formula, theory, dh [pC/N], highest piezoelectric charge constant in shear [pC/N], largest squared coupling factor of the thickness-shear mode [%]
C-type aluminium metaphosphate, DFT-r2SCAN, 0.21, 0.4, 0.0